We ran r2SCAN+rVV10 on BaLaGa in P4/nmm and found that its vertical distance between the top and bottom atoms of a layer is 9.24 Å, its layer-to-layer distance in the crystal is 13.24 Å and its min. interlayer contact length is 4.86 Å.
When nickel manganese sulfide (Ni<sub>2</sub>MnS<sub>6</sub>) in C2/m, #12 is calculated with r2SCAN+rVV10, the vertical distance between the top and bottom atoms of a layer is 2.64 Å, the single-layer strain on separation from the parent crystal is -0.2 %, the layer-to-layer distance in the crystal is 5.57 Å and the min. interlayer contact length is 3.55 Å.
When Sb<sub>2</sub>S<sub>3</sub> in P-1, #2 is calculated with r2SCAN+rVV10, the vertical distance between the top and bottom atoms of a layer is 2.67 Å, the layer-to-layer distance in the crystal is 5.12 Å and the min. interlayer contact length is 3.29 Å.
We ran r2SCAN+rVV10 on CuP15 in P-1 and found that its vertical distance between the top and bottom atoms of a layer is 8.95 Å, its layer-to-layer distance in the crystal is 10.53 Å and its min. interlayer contact length is 3.34 Å.
When LiAu2Br5 in P1 is calculated with r2SCAN+rVV10, the vertical distance between the top and bottom atoms of a layer is 4.04 Å, the layer-to-layer distance in the crystal is 5.40 Å and the min. interlayer contact length is 3.12 Å.